- Ag₄Ge₂S₄TeSe (Cm), (001) biaxial strain, ε = -2%: DFT (PBEsol) (remark: doubtful: the gap is so narrow that the bands may be inverted) hole mass (harmonic mean over directions) 0.680 m_e
- tetragonal BaSe₃ (001)/orthorhombic Y₃TaO₇ (010) interface: r2SCAN+rVV10 with HSE06 band edges valence offset (film less substrate) 0.568 eV, conduction offset (film less substrate) -2.64 eV
- Na2Mg3(SO4)3(OH)2·4H2O (Cmc21): DFT (r2SCAN) r2SCAN gap without the coupling 5.79 eV
- ZrVFe₄ (F-43m): DFT (r2SCAN) net magnetic moment 0.98 μB/atom
- Ca₃Pd₄Si₂ (C2/m): DFT (r2SCAN) absorption of a small sphere in water (400 to 700 nm) 31 μm²/μm³, absorption of a small sphere in water (700 to 1350 nm) 3.8 μm²/μm³
- ScMn₄Si₂ (Cmmm): DFT (r2SCAN) resistivity times mean free path along worst axis 161 ×10⁻¹⁶ Ω m²
- ordered Mg₀.₇₅Hg₀.₂₅S (P-43m), T = 300 K: DFT (r2SCAN) median free path (heat carriers) 20 nm, median speed (heat carriers) 2.4 km/s, median lifetime (heat carriers) 6.7 ps
- Sn6Ge7Pb3 (Pm): DFT (r2SCAN) shortest distance from Sn to its first shell of neighbours 2.616 Å, longest distance from Sn to its first shell of neighbours 2.862 Å
- ZnTa₂O₆ (zinc tantalate) (P4₂/mnm): DFT (PBEsol) elastic constant C13 151.1 GPa, elastic constant C33 379.8 GPa, elastic constant C44 78.28 GPa, Poisson's ratio (Hill average) 0.314, longitudinal speed of sound in a polycrystal 6.085 km/s, transverse speed of sound in a polycrystal 3.168 km/s
- Na3AsS4 (P-421c): DFT (r2SCAN) calculated band gap 1.96 eV
- AlSeF (C2/m): vdW-DF-cx formation energy -1.96 eV/atom
- Pt (R-3m): DFT (r2SCAN) colour CIELAB (L*) 89, colour CIELAB (a*) 0.00, colour CIELAB (b*) 5, colour CIELAB (C*) 5
- C₂H₂Cs₂N₁₀ (P2₁2₁2₁): r2SCAN+rVV10 calculated band gap 4.33 eV
- BaTi6O12 (C2/m): hybrid DFT (HSE06) sizes of the largest moments within atomic spheres (Ti) 0.33 μB
- SrRuCuGe₂ (I-4m2): DFT (r2SCAN) field gradient Vzz (Sr) -2.88 ×10²¹ V/m², field gradient's asymmetry (Sr) 0.00, quadrupole coupling size (Sr) 21.2 MHz, highest NQR line (Sr) 3.53 MHz, field gradient Vzz (Ru) -5.70 ×10²¹ V/m², field gradient's asymmetry (Ru) 0.00
- Ag₂GeS₃ (Imm2): HSE06 + spin-orbit coupling undoped conductivity over relaxation time (600 K) 0.0023 ×10¹⁸ per Ω m s, undoped conductivity over relaxation time (900 K) 0.052 ×10¹⁸ per Ω m s
- Ba3CuTc2O9 (C2/m): DFT (r2SCAN) net magnetic moment 0.00 μB/atom
- MnScSb2 (P-3m1): AM05 net magnetic moment 0.90 μB/atom
- FeCoGa₂ (P4/mmm): DFT (r2SCAN) volume 12.2 Å³/atom
- Mn2VO6 (P42/mnm): r2SCAN+U field gradient Vzz (Mn) 1.90 ×10²¹ V/m², field gradient's asymmetry (Mn) 0.13, quadrupole coupling size (Mn) 15.2 MHz, highest NQR line (Mn) 4.53 MHz, field gradient Vzz (V) 8.67 ×10²¹ V/m², field gradient's asymmetry (V) 0.49
- MnGa4 (Im-3m), at 300 K: DFT (r2SCAN) median free path (heat carriers) 24 nm, median speed (heat carriers) 2.5 km/s, median lifetime (heat carriers) 11 ps
- TaW₅Mo (Fmm2), (001) biaxial strain, ε = -1.5%: DFT (PBEsol) density of states within about 0.2 eV of the Fermi level 0.425 states/eV per atom, energy relative to the unstrained cell 12.14 meV/atom, mean in-plane stress, positive in tension -8.319 GPa
- Pd₄Cu₅ (Immm): DFT (r2SCAN) reflectance (450 nm) 55 %, reflectance (550 nm) 60 %, reflectance (633 nm) 65 %, reflectance (650 nm) 65 %
- BaPdO₃ (P6₃mc), mobile electrons: HSE06 + spin-orbit coupling Seebeck coefficient at 600 K (doping 1e+18 per cm³) -784 μV/K, Seebeck coefficient at 600 K (doping 1e+19 per cm³) -586 μV/K, Seebeck coefficient at 600 K (doping 1e+20 per cm³) -388 μV/K, Seebeck coefficient at 600 K (doping 1e+21 per cm³) -195 μV/K
- ordered InAs₀.₇₅Sb₀.₂₅ (R3m), (0001) biaxial strain, ε = -1.5%: PET-OMAD-S (machine-learned potential) volume 29.2 Å³/atom
- C₆H₄N₁₀S₂Zn (C2/c), p-type transport: HSE06 + spin-orbit coupling (remark: The holes are so heavy that they may hop rather than move in bands, which the calculation assumes) Seebeck coefficient at 600 K (doping 1e+18 per cm³) 796 μV/K, Seebeck coefficient at 600 K (doping 1e+19 per cm³) 597 μV/K, Seebeck coefficient at 600 K (doping 1e+20 per cm³) 399 μV/K, Seebeck coefficient at 600 K (doping 1e+21 per cm³) 200 μV/K
- rhombohedral barium bismuthate, substitutional selenium impurity at the bismuth site (site 2 of 2), substituted fraction x = 1/6: hybrid DFT (HSE06) calculated widest gap near the Fermi level 1.013 eV, calculated gap between filled and empty levels 0.000 eV
- Ruddlesden–Popper Ba₃Zr₂O₇: B3LYP formation energy -3.47 eV/atom
- calcium metagermanate garnet: DFT (r2SCAN) density 4.41 g/cm³, energy above competing phases -9 meV/atom, cohesive energy 5.43 eV/atom; vs measured: density = 4.44 g/cm³ (garnet)
- LaRuSn (Pnma): DFT (r2SCAN) formation energy -0.56 eV/atom
- Sr₃Ni₄Ge₄ (Immm): DFT (r2SCAN) absorption of a small sphere in water (400 to 700 nm) 28 μm²/μm³, absorption of a small sphere in water (700 to 1350 nm) 6.9 μm²/μm³
- CoAl₃ (Cmcm), neutral aluminum vacancy (13-fold site), simulation box of 24 atoms: DFT (r2SCAN) mean outward shift of the defect site's first shell of neighbours -0.026 Å, largest shift of a host atom 0.188 Å